First-principles data

HSE06 run on wurtzite AlN in P6₃mc, #186, O–Ga defect pair (ON–GaAl) finished: binding energy Eb ((Ga_{Al}–O_{N}) (q = +1) from Ga_{Al} (q = 0) + O_{N} (q = +1), energy cost of separating the pair) = 0.00 eV, binding energy Eb ((Ga_{Al}–O_{N}) (q = -1) from Ga_{Al} (q = 0) + O_{N} (q = -1), energy cost of separating the pair) = 1.16 eV